Calculated properties

Compound, Space group, Functional, Magnetic moment per atom [μB/atom]
Ba4ZrRu3O12, R-3m, r2SCAN, 0.00